[r2SCAN with HSE06 band edges] rhombohedral TlCd(NO2)3 in R3, point defect V_Tl, assuming phase equilibrium with the bulk decomposition products (remark: further charges may be stable): formation energy with Fermi level in mid gap = 0.27 eV
[r2SCAN+rVV10 with HSE06 band edges] tetragonal Ga4GeSb2Te in I-42m, point defect Si_Ga, under the most favorable growth conditions for the defect (remark: further charges may be stable): formation energy with Fermi level in mid gap = 1.12 eV
[r2SCAN+rVV10 with HSE06 band edges] KLi2AsSe4 in I-42m, Si on As's site, in the growth that favours it most (remark: further charges may be stable): formation energy with Fermi level in mid gap = 0.53 eV
[r2SCAN with HSE06 band edges] cubic MgZn7Se8 in F-43m, point defect La_Mg, under the most favorable growth conditions for the defect: formation energy with Fermi level in mid gap = 1.64 eV
[r2SCAN+rVV10 with HSE06 band edges] orthorhombic Mg3HgSe4 in Pmn2_1, point defect F_Se, 4b site (0.24, 0.34, 0.87), under growth conditions most favorable to the defect (remark: further charges may be stable): formation energy with Fermi level in mid gap = 1.44 eV
[r2SCAN with HSE06 band edges] monoclinic calcium gallate, point defect Cl_O, Wyck. 4e, frac. coords 0.03 0.53 0.82, defect's lowest-energy growth limit: formation energy with Fermi level in mid gap = 0.75 eV
[r2SCAN with HSE06 band edges] monoclinic zirconia, point defect Co_i, under the most favorable growth conditions for the defect: formation energy with Fermi level in mid gap = 1.53 eV
[r2SCAN+rVV10 with HSE06 band edges] monoclinic GeAsSe in C2/m, point defect H_i, under the most favorable growth conditions for the defect (remark: further charges may be stable): formation energy with Fermi level in mid gap = 1.35 eV
[r2SCAN+rVV10 with HSE06 band edges] tetragonal silicon diselenide (SiSe2) in I-42d, point defect Ni_Si, under the most favorable growth conditions for the defect: formation energy with Fermi level in mid gap = 1.19 eV
[r2SCAN with HSE06 band edges] Al5As3S3 in Pmm2, Pr on Al's site, site 2g at 0 0.35 0.03, in the growth that favours it most: formation energy with Fermi level in mid gap = 1.47 eV
[r2SCAN with HSE06 band edges] trigonal CaAs2O6 in P-31m, point defect Mo_As, under the most favorable growth conditions for the defect: formation energy with Fermi level in mid gap = 1.26 eV
[r2SCAN with HSE06 band edges] orthorhombic Ru2Ge3, point defect C_Ge, 8d (0.07, 0.22, 0.96), at the defect's most favourable chemical potentials: formation energy with Fermi level in mid gap = 2.94 eV
[r2SCAN+rVV10 with HSE06 band edges] trigonal SrZn2Sb2 in P-3m1, point defect Zn_Sb, under the most favorable growth conditions for the defect: formation energy with Fermi level in mid gap = 2.04 eV
[r2SCAN+rVV10 with HSE06 band edges] Cu2MgGeTe4 in I-42m, Mg vacancy, in the growth that favours it most (remark: further charges may be stable): formation energy with Fermi level in mid gap = 0.68 eV
[r2SCAN with HSE06 band edges] monoclinic La3AgO6 in P2/m, point defect Hf_La, Wyckoff position 2n (0.39, 0.5, 0.23), in equilibrium with the host's decomposition products (remark: further charges may be stable): formation energy with Fermi level in mid gap = 1.08 eV
[r2SCAN+rVV10 with HSE06 band edges] tetragonal Rb2SeI2Cl4 in I4/m, point defect V_I, assuming phase equilibrium with the bulk decomposition products: formation energy with Fermi level in mid gap = 0.70 eV